DFT results

Formula & Space group & Functional & Remark & Result \\
\hline
Ag2 Bi1 Ga1 Se4 & #82 & hybrid DFT (HSE06) & - & volume of the unit cell (Z = 2) 457.5 Å³ \\
Mg2 S1 Se1 & #122 & AM05 & - & volume of the unit cell 401.3 Å³; number of formula units Z 4; volume per atom 25.08 Å³ \\
Ge2 Np1 Pd2 & #139 & DFT (r2SCAN) & - & volume of the unit cell (10 atoms) 187.3 Å³; volume per atom 18.73 Å³ \\
Pd1 Pt1 & #166 & vdW-DF3-opt2 & - & volume of the unit cell (hexagonal axes) 181.3 Å³; number of formula units Z 6; volume per atom 15.11 Å³ \\
Br3 K1 Tl2 & #71 & DFT (PBEsol) & - & volume of the unit cell 422.9 Å³; number of formula units Z 2; volume per atom 35.24 Å³ \\
Br1 Nd1 O1 & #129 & DFT (PBEsol) & - & volume of the unit cell (6 atoms) 118.0 Å³; volume per atom 19.66 Å³ \\
Ca1 Cu2 Se4 Si1 & #121 & optB88-vdW & - & volume of the unit cell (16 atoms) 377.2 Å³ \\
Mg2 Sn2 Sr1 & #139 & rev-vdW-DF2 & - & volume of the unit cell 291.6 Å³; number of atoms in the cell 10; volume per atom 29.16 Å³ \\
Li2 Ni1 O2 & #71 & MACE-MPA-0 (machine-learned potential) & doubtful: it relaxed to a cell whose proportions differ from the given one's by over 8% & volume of the unit cell 105.0 Å³; number of atoms in the cell 10 \\
monoclinic Na$_{3}$YCl$_{6}$ & #14 & r²SCAN+rVV10 & - & volume of the unit cell 486.2 Å³; number of atoms in the cell 20; volume per atom 24.31 Å³ \\
Ag2 Te3 & #71 & DFT (r2SCAN) & - & volume of the unit cell 288.3 Å³; number of atoms in the cell 10 \\
Ga2 Hf5 Si3 & #166 & MACE-MPA-0 (machine-learned potential) & - & volume of the unit cell (hexagonal axes, 30 atoms) 597.7 Å³ \\